Computed values

hexagonal Nd3Y2Ge3 in P6_3/mcm
functional: r2SCAN meta-GGA
remark: 4f moments left out; the magnetic order is undecided
total magnetic moment: 0.89 μB per formula unit

trigonal Ni2PdO6 in P-31m
functional: r²SCAN+rVV10
total magnetic moment: 0.00 μB per formula unit

tetragonal TiNb4WSn2 in P-4m2
functional: r2SCAN meta-GGA
total magnetic moment: 0.00 μB per formula unit

orthorhombic Ba2BiCoO5 in Ama2
functional: r²SCAN+U
total magnetic moment: 0.00 μB per formula unit

CrMnP2S6 in C2
functional: rev-vdW-DF2
remark: another spin order may be lower
total magnetic moment: 7.0 μB per formula unit

Na3Fe(CO3)(PO4) in P21/m
functional: r²SCAN+U
total magnetic moment: 0.00 μB per formula unit

monoclinic SbAsTe2S in P2_1/c
functional: HSE06+D3
total magnetic moment: 0.00 μB per formula unit

trigonal BaRhSO6 in P312
functional: DFT (PBEsol)
remark: another spin order may be lower
total magnetic moment: 0.99 μB per formula unit

monoclinic Ni2Ag3 in C2/m
functional: DFT (PBEsol)
total magnetic moment: 0.45 μB per formula unit

orthorhombic TiP2S6 in Fdd2
functional: r²SCANh
total magnetic moment: 0.00 μB per formula unit

K2NiF4-type C2S
functional: r2SCAN meta-GGA
total magnetic moment: 0.00 μB per formula unit

monoclinic KNaZnAs2O7 in P2_1/c
functional: r2SCAN meta-GGA
total magnetic moment: 0.00 μB per formula unit

orthorhombic Fe3Ni5 in Amm2
functional: DFT (PBE)
remark: another spin order may be lower
total magnetic moment: 10.69 μB per formula unit

Cs2VF6 in Cmcm
functional: r2SCAN meta-GGA
total magnetic moment: 1.00 μB per formula unit

cubic potassium auride in Fm-3m
functional: r²SCAN+rVV10
total magnetic moment: 0.00 μB per formula unit

scheelite-type erbium niobate
functional: r2SCAN meta-GGA
remark: 4f moments left out
total magnetic moment: 0.00 μB per formula unit

rhombohedral CaFeAs2O6 in R3
functional: CAM-B3LYP
remark: another spin order may be lower
total magnetic moment: 4.0 μB per formula unit

rhombohedral HgFeO3 in R-3c
functional: r2SCAN meta-GGA
remark: the magnetic order is undecided
total magnetic moment: 4.0 μB per formula unit

trigonal BSF in P3c1
functional: optB86b-vdW
total magnetic moment: 0.00 μB per formula unit

tetragonal Ba3Lu2O5Te in P4/mmm
functional: r2SCAN meta-GGA
total magnetic moment: 0.00 μB per formula unit

WMoCo6 in P4/mmm
functional: DFT (PBEsol)
remark: another spin order may be lower
total magnetic moment: 1.04 μB per formula unit

tetragonal Ta4SeS in P4mm
functional: optB88-vdW
total magnetic moment: 0.00 μB per formula unit

orthorhombic TaRh6Sb in Pmmn
functional: r2SCAN meta-GGA
total magnetic moment: 0.00 μB per formula unit

tetragonal LiZnMn2Se4 in I-4
functional: DFT (PBE)
total magnetic moment: 0.00 μB per formula unit